Simulation summary

r²SCAN+rVV10 run on C12H7BrCl2O3S (P-1, no. 2) finished: hole effective mass along the a axis = 1.7 m_e
r²SCAN run on Sr4Ag5Zn2 (P2/m, no. 10) finished: V/N = 27 Å³ per atom
r²SCAN run on Ra6IrAu (R3) finished: enthalpy of formation = -0.3 eV per atom
r²SCAN+U run on KAgPuBr5 (C2/c) finished: size of the spin moment per plutonium atom with spin-orbit interaction included = 4.66 μB, net spin moment μ_S from a spin-orbit calculation = 4.86 μB per formula unit
GLLB-SC run on Ba2TiSnO6 (Fm-3m, no. 225), (001) biaxial strain, ε_∥ = -2.25%, ε_⊥ = 0 finished: calculated lowest direct band-gap energy E_dir = 5.675 eV
r²SCAN+rVV10 run on Cs2KTaPo4 (I-42m, no. 121) finished: ⟨V_Bader⟩(Cs) = 40.8 Å³, ⟨V_Bader⟩(K) = 25.2 Å³, ⟨V_Bader⟩(Ta) = 21.0 Å³, ⟨V_Bader⟩(Po) = 59.7 Å³
r²SCAN run on Tl2CeUO6 (Fm-3m) finished: electron density-of-states effective mass = 28 m_e, N_c at 300 K = 3.6e+21 cm^-3, energy difference between the first and second conduction bands = 0.09 eV, hole effective mass m_p* = 0.73 m_e, valence-band density-of-states effective mass = 2.0 m_e, valence band effective density of states N_v at 300 K = 6.9e+19 cm^-3
r²SCAN+rVV10 run on SrLaPt (Pmmn) finished: density of states at the Fermi level with spin-orbit coupling = 0.76 per eV per atom
r²SCAN run on VRu2Rh (P4/mmm, no. 123) finished: average V Bader charge = 1.23 e, average Ru Bader charge = -0.32 e, average Rh Bader charge = -0.59 e
PET-OMat-S (machine-learned potential) run on MoRu2 (I4/mmm) finished: V/N = 14 Å³ per atom
r²SCAN+rVV10 with HSE06 band edges run on Ba3ThSe5S2 (Imm2, no. 44), P replacing S (P_S) finished: free-to-bound emission linewidth at 300 K (electron capture in charge state 0) = 0.38 eV
r²SCAN run on LaRuZn (P21/c, no. 14) finished: unsigned quadrupole coupling constant (QCC) of Ru = 104 MHz, highest zero-field quadrupole resonance frequency of the Ru nuclei = 29.3 MHz, zz component of the Zn electric-field-gradient tensor in its principal axis system = 7.49 ×10²¹ V/m², zinc electric field gradient (EFG) asymmetry parameter = 0.57, unsigned quadrupole coupling constant (QCC) of Zn = 22.1 MHz, highest zero-field quadrupole resonance frequency of the Zn nuclei = 6.28 MHz
HSE run on RbNaMgTe2 (I-4m2, no. 119) finished: calculated minimum direct band gap = 2.75 eV, calculated electronic band gap E_g with SOC included = 2.49 eV, calculated smallest same-k valence-to-conduction gap with SOC = 2.54 eV
r²SCAN run on Ca2In2O5 (Ima2, no. 46) finished: enthalpy of formation = -2.4 eV per atom
r²SCAN run on V12IrSi3 (Pmmm, no. 47) finished: intraband plasma frequency = 2.30 eV, v_F,rms = 1.65 ×10⁵ m/s, ρ_0 × λ = 17.2 ×10⁻¹⁶ Ω m², minimum plasma frequency = 2.27 eV, largest intraband plasma frequency = 2.34 eV, product of bulk resistivity and mean free path (ρ_0λ) along the optimal axis = 15.8 ×10⁻¹⁶ Ω m²
r²SCAN run on SrLaPdPt (Amm2, no. 38) finished: Re(ε) at 633 nm = 0.30, imaginary permittivity ε″ at 633 nm = 13